Simulation summary

Calculations on CaPbHfZrO6 (space group Cm) with r2SCAN+rVV10 yield a unit cell volume (Z = 2) of 267.8 Å³ and a volume per atom of 13.39 Å³. Calculations on the lithium rhenium oxide LiReO3 (space group P2/c, monoclinic) with r2SCAN meta-GGA yield a cell volume V (Z = 4) of 199.6 Å³ and a volume per atom of 9.980 Å³. With MACE-MPA-0 (machine-learned potential), we obtain for InGa intermetallic (space group P-6m2, hexagonal) a volume of the conventional unit cell of 46.60 Å³ and a number of formula units Z of 1. Calculations on the scandium bismuth aluminum oxide Sc2BiAlO6 (space group Cm, monoclinic) with DFT (PBEsol) yield a unit-cell volume (Z = 2) of 232.5 Å³ and a volume per atom of 11.62 Å³. Calculations on the yttrium platinum zinc oxide Y2PtZnO6 (space group R-3, rhombohedral) with HSE06 hybrid DFT yield a unit cell volume (hexagonal axes, 30 atoms) of 361.0 Å³. Calculations on GeBi2Te4 (space group I-4m2) with DFT (PBEsol) yield a unit cell volume (Z = 2) of 470.9 Å³ and a volume per atom of 33.64 Å³. With GFN1-xTB (tight binding), we obtain for In3Ga2P3As2 (space group Cm, monoclinic) a unit cell volume of 499.7 Å³ and a number of atoms in the cell of 20. Calculations on Hf2TiSe4Te2 (space group P3m1, trigonal) with rVV10 yield a volume of the conventional unit cell of 239.5 Å³ and a number of formula units Z of 1. Calculations on MgZn2O3 (space group Imm2) with HSE06 hybrid DFT yield a unit cell volume of 142.7 Å³ and a number of atoms in the cell of 12. With DFT-LDA, we obtain for Ag3BiSe4 (space group C2/m) a volume of the conventional unit cell of 349.1 Å³ and a number of formula units Z of 2. Calculations on Tl2AgPbBr5 (space group Cmc21) with r2SCAN+rVV10 yield a volume of the unit cell of 1140 Å³ and a number of atoms in the cell of 36. With r2SCAN meta-GGA, we obtain for Sr2La3C10 (space group I4/mmm) a volume of the conventional unit cell of 529.2 Å³ and a number of formula units Z of 2.